DFT results

According to r²SCAN, CoAg6F12 (R-3) has a site-projected magnetic moment of Ag of 0.31 Bohr magnetons and a site-projected magnetic moment of Co of 0.09 Bohr magnetons. At the r2SCAN with spin–orbit coupling level, FrK2F3 (P-3m1) shows a band gap Eg including spin-orbit coupling (r2SCAN) of 5.92 eV.